Computed values

At the r²SCAN+U level, CaCrAmO₄ [P1̄] shows an effective mass of holes at an angle of 3° to [11̄0] of 20 m_e and an effective mass of holes at an angle of 7° to [110] of 35 m_e.

According to r²SCAN+U, orthorhombic LaFeO₃ [Pnma] has a hole effective mass along a of 0.82 m_e, a m*h,∥c of 1.1 m_e and a mh* (∥ b) of 2.4 m_e.

According to r²SCAN, BaTiV2O8 [C2/m] has a mh* (∥ b) of 1.4 m_e, an effective mass of holes at an angle of 12° to [101̄] of 4.2 m_e and an effective mass of holes at an angle of 20° to [101] of 12 m_e.

At the r²SCAN+U+rVV10 level, Tl₃Mg₂MnCl₉ [P3̄m1] shows an effective mass of holes in the a–b plane of 1.7 m_e and a m*h,∥c of 8.1 m_e.